Task: estimate the DFT-r2SCAN result for Ru$_{3}$Cu in P$\bar{6}$m2.
Answer: volume of the unit cell 52.87 Å³ and number of formula units Z 1

Q: What does r²SCANh give for Ti$_{2}$W$_{3}$N$_{5}$ in Cm?
A: The volume of the unit cell is 391.6 Å³, the number of formula units Z is 4 and the volume per atom is 9.790 Å³.

Q: What does DFT-HSE06 give for Ca$_{2}$TaMoO$_{6}$ in P2$_{1}$/c?
A: The volume of the unit cell (Z = 2) is 243.0 Å³.

Q: What does DFT-r2SCAN give for LiVN2 in I-42d?
A: The volume of the unit cell (16 atoms) is 179.7 Å³.

Task: estimate the DFT-r2SCAN result for MgGeNBi in P3m1.
Answer: volume of the unit cell 87.36 Å³, number of atoms in the cell 4 and volume per atom 21.84 Å³

Task: estimate the DFT-PBEsol result for Ti2FeIr in P4/mmm.
Answer: volume of the unit cell 54.32 Å³, number of formula units Z 1 and volume per atom 13.58 Å³

Task: estimate the r²SCAN+rVV10 result for Cu$_{2}$SiSe$_{3}$ in Cmc2$_{1}$.
Answer: volume of the unit cell (24 atoms) 490.1 Å³

Task: estimate the DFT-r2SCAN result for Sc$_{9}$Bi$_{3}$CN$_{2}$ in P$\bar{3}$m1.
Answer: volume of the unit cell (Z = 1) 275.5 Å³